DFT results

* Rh3Zn2Sn (space group P-3m1): r²SCAN mean interband ε2 from 800 to 2500 nm 20
* BiMnSnO6 (space group Pc, no. 7): r2SCAN+U bulk over shear modulus 2.39, longitudinal sound speed 6.00 km/s, transverse sound speed 3.11 km/s, mean sound speed 3.48 km/s, Debye temperature 451 K, minimum lattice thermal conductivity 1.3 W/(m K)
* Ra2ScIrO6 (space group Fm-3m): r²SCAN unscreened plasma energy of free electrons 1.72 eV, lowest plasmon 0.95 eV, width of clear window above plasmon 0.79 eV, sunlight absorbed by an opaque piece 78 %, daylight through a 10 nm film 68 %, mean interband ε2 from 800 to 2500 nm 0.45
* quartz-type SiO2(0001) with a Rh(001) overlayer: r2SCAN+rVV10 (remark: this method failed a lab check: a work of adhesion's change between two substrates) work of separation 0.380 J/m², work of adhesion (at most twice the metal's surface energy) 0.381 J/m², contact angle 151 degrees
* Y2Fe3Al (space group P6_3/mmc, no. 194): r²SCAN interband ε2 (0.5 eV) 42, interband ε2 (0.75 eV) 45, interband ε2 (1 eV) 39, interband ε2 (1.25 eV) 36, interband ε2 (1.5 eV) 32, interband ε2 (2 eV) 21
* Ta4Nb4V (space group I4/mmm, no. 139): r²SCAN nearest neighbours (Ta–V) 2.80 Å, nearest neighbours (Ta–Nb) 2.83 Å
* MgZn5S3Se3 (space group P3m1, no. 156), (0001)-plane biaxial strain: +2.4%, cell clamped out of plane: OFR2 calculated smallest direct gap 1.726 eV
* Sc2Mg3Au2Zn (space group P-4m2, no. 115): r²SCAN mean Bader charge (Sc) 1.47 e, mean Bader charge (Mg) 1.40 e, mean Bader charge (Au) -3.09 e, mean Bader charge (Zn) -0.97 e